Simulation summary

DFT (r2SCAN) predicts that ScCuAuGa (F-43m) has an energy above hull (E_hull) of 103 meV per atom, a cohesive energy (E_coh) of 4.05 eV per atom, an electronic density of states at the Fermi level N(E_F) of 0.34 per eV per atom, a bare electronic specific heat coefficient γ of 3.20 mJ/(mol K²), a ρ of 9.65 g cm⁻³ and a ΔE_f with SOC of -0.517 eV per atom.
r2SCAN, harmonic predicts that MgAg2Zn (Fm-3m) has a high-to-low edge ratio of the lowest-lying vibrational band gap at the r2SCAN level (1 if no gap opens) of 1.16, a ZPVE (r²SCAN) of 24.5 meV per atom and a r2SCAN vibrational entropy at 298 K of 162.8 J/(mol K).
PBEsol+DMFT predicts that RuPt2 (I4/mmm) has a linear specific heat coefficient γ of 11.316 mJ/(mol K²).
PBEsol+DMFT predicts that MoZrGe2Sb2 (P4mm) has a linear specific heat coefficient γ of 5.934 mJ/(mol K²).
DFT (r2SCAN) gives AgAuSn6 (R-3) an energy above hull (E_hull) of 133 meV per atom, a cohesive energy (E_coh) of 3.13 eV per atom, an electronic density of states at the Fermi level N(E_F) of 0.44 per eV per atom, a bare electronic specific heat coefficient γ of 8.24 mJ/(mol K²), a ρ of 8.29 g cm⁻³ and a ΔE_f with SOC of 0.097 eV per atom.
PBEsol+DMFT gives Sc2Pd3In2 (R-3m) a linear specific heat coefficient γ of 6.384 mJ/(mol K²).
PET-OMAD-S (machine-learned potential) predicts that BAlN2 (R3m) has a lowest Γ-point phonon frequency excluding acoustic modes (imaginary reported as negative) of 151.1 cm^-1, an isotropically averaged linear thermal expansion coefficient (TEC) at 300 K of 4.065 ×10⁻⁶ K⁻¹, a linear thermal expansion coefficient perpendicular to the c axis at 300 K of 6.123 ×10⁻⁶ K⁻¹, a linear expansion coefficient α_∥c at 300 K of -0.051 ×10⁻⁶ K⁻¹, a Gruneisen gamma at 300 K of 1.181 and a heat capacity C_p at 300 K of 51.40 J/(mol K).
PET-OMat, harmonic, on a structure that the potential relaxed and DFT didn't gives RuInO4 (P2_1/c) an ω_upper/ω_lower of the lowest phonon gap (MLIP, 1 if none) of 1.03, a vibrational zero-point energy calculated with a machine learning force field of 63.1 meV per atom and a vibrational entropy at 298 K by a learned potential of 119.4 J/(mol K).
DFT (r2SCAN) gives SnPd2Ba2 (C2/c) an energy above hull (E_hull) of 44 meV per atom, a cohesive energy (E_coh) of 3.83 eV per atom, an electronic density of states at the Fermi level N(E_F) of 0.65 per eV per atom, a bare electronic specific heat coefficient γ of 7.65 mJ/(mol K²), a ρ of 7.18 g cm⁻³ and a ΔE_f with SOC of -0.716 eV per atom.
PBEsol+DMFT predicts that AlRh3Gd2 (R-3m) (pressure: 5 GPa) has a linear specific heat coefficient γ of 5.682 mJ/(mol K²).
DFT (r2SCAN) predicts that Pt3Pd5 (I-4m2) has an energy above hull (E_hull) of 10 meV per atom, a cohesive energy (E_coh) of 4.72 eV per atom, an electronic density of states at the Fermi level N(E_F) of 1.54 per eV per atom, a bare electronic specific heat coefficient γ of 29.12 mJ/(mol K²), a ρ of 15.43 g cm⁻³ and a ΔE_f with SOC of -0.030 eV per atom.
DFT (r2SCAN) gives ScCuB4 (Pbam) an energy above hull (E_hull) of 50 meV per atom, a cohesive energy (E_coh) of 5.86 eV per atom, an electronic density of states at the Fermi level N(E_F) of 0.31 per eV per atom, a bare electronic specific heat coefficient γ of 4.32 mJ/(mol K²) and a ρ of 4.61 g cm⁻³.
PBEsol+DMFT predicts that VO (P-62m) has a linear specific heat coefficient γ of 13.916 mJ/(mol K²).
PBEsol+DMFT gives a (10-10)-oriented surface of VHf2C3 (P-3m1) (5.5 Å thick film) a linear specific heat coefficient γ of 5.544 mJ/(mol K²).
r2SCAN+U gives pyrochlore Sc2Mn2O7 an isochoric heat capacity C_V at T = 50 K of 19 J/(mol K), an isochoric heat capacity C_V at T = 100 K of 65 J/(mol K), an isochoric heat capacity C_V at T = 200 K of 150 J/(mol K), an isochoric heat capacity C_V at T = 298 K of 199 J/(mol K), an isochoric heat capacity C_V at T = 600 K of 251 J/(mol K) and an isochoric heat capacity C_V at T = 1000 K of 265 J/(mol K).
DFT (r2SCAN) gives NiCo3Y2As4 (P-4m2) an energy above hull (E_hull) of 88 meV per atom, a cohesive energy (E_coh) of 4.60 eV per atom, an electronic density of states at the Fermi level N(E_F) of 0.38 per eV per atom, a bare electronic specific heat coefficient γ of 8.8 mJ/(mol K²) and a ρ of 7.59 g cm⁻³.
PBEsol+DMFT at 600 K with a fixed double counting gives NbMn6Al6Si8 (I4/mmm) (double counting: fixed, bands: pbesol, kelvin: 600) a percentage of magnetic-ion-derived states at the poorer edge of the DMFT gap E_g, reported as 0 if E_g is zero or set by a wide band of 0.00 % and an electronic heat capacity coefficient by DMFT of 4 mJ/(mol K²).
PBEsol+DMFT predicts that PtPdSe2 (Pmmm) has a linear specific heat coefficient γ of 2.136 mJ/(mol K²).
DFT (r2SCAN) predicts that non-crystalline Zr0.63N0.37 (remark: a learned potential made the glass; some cells are partly ordered) has a density of states N(E_F) of 0.50 per eV per atom and an unrenormalised electronic heat capacity coefficient of 1.4 ×10⁻⁴ k_B/K per atom.
r2SCAN+U predicts that Ca2VO3 (P-3m1) has an isochoric heat capacity C_V at T = 50 K of 7.8 J/(mol K), an isochoric heat capacity C_V at T = 100 K of 42.0 J/(mol K), an isochoric heat capacity C_V at T = 200 K of 97.8 J/(mol K), an isochoric heat capacity C_V at T = 298 K of 121.8 J/(mol K), an isochoric heat capacity C_V at T = 600 K of 142.2 J/(mol K) and an isochoric heat capacity C_V at T = 1000 K of 147.0 J/(mol K).
r2SCAN+rVV10 gives BiAgTe2 (R-3m) an energy above hull (E_hull) of 13 meV per atom, a cohesive energy (E_coh) of 2.87 eV per atom, an electronic density of states at the Fermi level N(E_F) of 0.04 per eV per atom, a bare electronic specific heat coefficient γ of 0.32 mJ/(mol K²), a ρ of 8.18 g cm⁻³ and a ΔE_f with SOC of -0.138 eV per atom. As measured, BiAgTe2 (phase not stated) has a density of 8.14 g/cm³ (X-ray density).
DFT (r2SCAN) gives In2AuS (R-3m) an energy above hull (E_hull) of 63 meV per atom, a cohesive energy (E_coh) of 3.22 eV per atom, an electronic density of states at the Fermi level N(E_F) of 0.28 per eV per atom, a bare electronic specific heat coefficient γ of 2.64 mJ/(mol K²), a ρ of 8.70 g cm⁻³ and a ΔE_f with SOC of -0.427 eV per atom.
DFT (r2SCAN) predicts that HfZr2Ni4Bi2Sb2 (I-42m) has an isochoric heat capacity C_V at T = 50 K of 78 J/(mol K), an isochoric heat capacity C_V at T = 100 K of 178 J/(mol K), an isochoric heat capacity C_V at T = 200 K of 243 J/(mol K), an isochoric heat capacity C_V at T = 298 K of 260 J/(mol K), an isochoric heat capacity C_V at T = 600 K of 271 J/(mol K) and an isochoric heat capacity C_V at T = 1000 K of 273 J/(mol K).
DFT (r2SCAN) gives Al3Pd2Sr2 (C2/m) an energy above hull (E_hull) of 8 meV per atom, a cohesive energy (E_coh) of 3.89 eV per atom, an electronic density of states at the Fermi level N(E_F) of 0.43 per eV per atom, a bare electronic specific heat coefficient γ of 7.07 mJ/(mol K²) and a ρ of 4.93 g cm⁻³.
DFT (r2SCAN) gives In3CuCa6 (P2_1/m) an energy above hull (E_hull) of 65 meV per atom, a cohesive energy (E_coh) of 2.72 eV per atom, an electronic density of states at the Fermi level N(E_F) of 0.39 per eV per atom, a bare electronic specific heat coefficient γ of 9.1 mJ/(mol K²) and a ρ of 3.72 g cm⁻³.
r2SCAN+U gives FeBiO3 (C2/c) an isochoric heat capacity C_V at T = 50 K of 22.0 J/(mol K), an isochoric heat capacity C_V at T = 100 K of 47.5 J/(mol K), an isochoric heat capacity C_V at T = 200 K of 85.0 J/(mol K), an isochoric heat capacity C_V at T = 298 K of 102.5 J/(mol K), an isochoric heat capacity C_V at T = 600 K of 118.0 J/(mol K) and an isochoric heat capacity C_V at T = 1000 K of 122.5 J/(mol K).
DFT (r2SCAN) predicts that NbV6W5 (Immm) has an energy above hull (E_hull) of 38 meV per atom, a cohesive energy (E_coh) of 6.24 eV per atom, an electronic density of states at the Fermi level N(E_F) of 1.00 per eV per atom, a bare electronic specific heat coefficient γ of 28.3 mJ/(mol K²), a ρ of 12.49 g cm⁻³ and a ΔE_f with SOC of -0.041 eV per atom.
DFT (r2SCAN) gives FeK2C4O4 (Fddd) an isochoric heat capacity C_V at T = 50 K of 72 J/(mol K), an isochoric heat capacity C_V at T = 100 K of 119 J/(mol K), an isochoric heat capacity C_V at T = 200 K of 166 J/(mol K), an isochoric heat capacity C_V at T = 298 K of 195 J/(mol K), an isochoric heat capacity C_V at T = 600 K of 234 J/(mol K) and an isochoric heat capacity C_V at T = 1000 K of 255 J/(mol K).
PBEsol+DMFT predicts that the (0001) surface of Ti2Mo5 (R-3m) (6.4 Å film) has a linear specific heat coefficient γ of 39.872 mJ/(mol K²).
DFT (r2SCAN) predicts that Ba2Mg4Zn3In (P-4m2) has an energy above hull (E_hull) of 92 meV per atom, a cohesive energy (E_coh) of 1.93 eV per atom, an electronic density of states at the Fermi level N(E_F) of 0.53 per eV per atom, a bare electronic specific heat coefficient γ of 12.5 mJ/(mol K²) and a ρ of 4.16 g cm⁻³.
PBEsol+DMFT predicts that a (001)-cut slab of CoIr3Ru (with a thickness of about 10 Å, orientation given in the ordered crystal's own axes) has a linear specific heat coefficient γ of 23.500 mJ/(mol K²).
DFT (r2SCAN) predicts that LiGe (I4_1/a) has an energy above hull (E_hull) of 0.0 meV per atom, a cohesive energy (E_coh) of 3.03 eV per atom, an electronic density of states at the Fermi level N(E_F) of 0.06 per eV per atom, a bare electronic specific heat coefficient γ of 0.26 mJ/(mol K²) and a ρ of 3.87 g cm⁻³. As measured, it has a density of 3.75 g/cm³.